Simulation summary

compound, symmetry, method, K0 [GPa]
Sn3PbS2Se2, C2/m, PBEsol, 58